Computed values

Pt2AuS4 (space group P2/m)
functional: r2SCAN meta-GGA
max. phonon frequency: 388 cm^-1
mean vibrational frequency: 220 cm^-1
Debye temp. (from avg. phonon frequency): 423 K
largest phonon band gap: 52 cm^-1
zero-point vibrational energy: 41.0 meV atom⁻¹
c_V(298 K): 0.218 J/g·K